{"compound": "rhombohedral NaSc2BiO6", "space_group": "#146", "method": "SevenNet-0 (machine-learned potential)", "lowest optical-branch frequency at the BZ center (negative for an imaginary mode) [cm⁻¹]": 129.3}
{"compound": "Zn2Sb2O7", "space_group": "C2/m", "method": "Hartree-Fock", "lowest optical-branch frequency at the BZ center (negative for an imaginary mode) [cm⁻¹]": 76.01}
{"compound": "ε-InSe", "space_group": "#187", "system": "+1.6% uniaxial strain along [0001]", "method": "r²SCAN+D3(BJ)", "lowest optical-branch frequency at the BZ center (negative for an imaginary mode) [cm⁻¹]": 15.20}
{"compound": "rhombohedral TiAlO3", "space_group": "#148", "system": "-0.5% biaxial strain in the (0001) plane", "method": "r²SCAN", "lowest optical-branch frequency at the BZ center (negative for an imaginary mode) [cm⁻¹]": -559.0}